{"formula": "Pt5Mn", "sg": "Cmmm, no. 65", "xc": "DFT (LDA)", "remark": "doubtful: it includes the strain energy of another functional's geometry", "formation energy [eV/atom]": -0.12}
{"formula": "ThK2Br4Cl2", "sg": "C2/m, no. 12", "xc": "r2SCAN+rVV10", "formation energy [eV/atom]": -2.13}
{"formula": "Zn2RhBa", "sg": "Cmcm, no. 63", "xc": "DFT-r2SCAN", "formation energy [eV/atom]": -0.39}
{"formula": "Sn3TaSe8", "sg": "P-3m1, no. 164", "xc": "OFR2", "remark": "doubtful: it includes the strain energy of another functional's geometry", "formation energy [eV/atom]": -0.48}
{"formula": "Ba2SrCd6N6", "sg": "P-31m", "xc": "PET-MAD-S 1.6 (machine-learned potential)", "formation energy [eV/atom]": -0.11}
{"formula": "Al4Fe5Mn", "sg": "P4/mmm, no. 123", "xc": "DFT-HSE06", "remark": "doubtful: it includes the strain energy of another functional's geometry", "formation energy [eV/atom]": 0.21}
{"formula": "TiRh3Na3S8", "sg": "R-3m, no. 166", "xc": "DFT-r2SCAN", "formation energy [eV/atom]": -1.03}
{"formula": "Na2H4InO4F", "sg": "P4/nmm", "xc": "DFT-HSE06", "formation energy [eV/atom]": -1.52}
{"formula": "Ta8Ru3Cd", "sg": "P4/mmm", "xc": "r2SCAN+SOC", "formation energy [eV/atom]": -0.15}
{"formula": "AgPt4Eu", "sg": "F-43m, no. 216", "xc": "DFT-r2SCAN", "formation energy [eV/atom]": -0.64}
{"formula": "AlBiCl6", "sg": "R-3, no. 148", "xc": "DFT-HSE06", "formation energy [eV/atom]": -1.23}
{"formula": "GaN0.979Sb0.021", "sg": "P63mc, no. 186", "case": "random mixed crystal", "xc": "DFT-r2SCAN", "formation energy [eV/atom]": -0.59}